DFT results

| Crystal | Space group | System | Functional | Result |
|---|---|---|---|---|
| LiGaRh4O8 | F-43m | holes | HSE06 with spin–orbit coupling | Seebeck coefficient at 900 K (doping 1e+18 per cm³) 878 μV/K; Seebeck coefficient at 900 K (doping 1e+19 per cm³) 680 μV/K; Seebeck coefficient at 900 K (doping 1e+20 per cm³) 481 μV/K; Seebeck coefficient at 900 K (doping 1e+21 per cm³) 284 μV/K |
| Ti4Fe2As3 | Amm2 | - | r²SCAN | volume 14.6 Å³/atom |